monoclinic HfO2, Ca_Hf-C_O complex by DFT (r2SCAN) => metastable triple donor level (+3/+2) above E_v 0.98 eV, metastable double acceptor level (-1/-2) above E_v 3.01 eV, metastable triple acceptor level (-2/-3) above E_v 2.80 eV
hexagonal La2O3 (space group P-3m1, #164), v_O-Ge_La complex by hybrid DFT (HSE06) => metastable triple donor level (+3/+2) above E_v 3.84 eV, metastable triple donor level (+3/+2) below E_c 1.47 eV, metastable double donor level (+2/+1) above E_v 1.91 eV, metastable double donor level (+2/+1) below E_c 3.40 eV, metastable donor level (+1/0) above E_v 4.28 eV, metastable donor ionization energy (+1/0) 1.03 eV
monoclinic ZrO2 (space group P2_1/c, #14), H_i-Sr_Zr complex by DFT (r2SCAN) => metastable acceptor ionization energy (0/-1) 0.29 eV, metastable triple acceptor level (-2/-3) above E_v 2.75 eV
β-Si3N4, point defect Ge_Si by DFT (r2SCAN) => metastable acceptor ionization energy (0/-1) 4.94 eV, metastable double acceptor level (-1/-2) above E_v 3.12 eV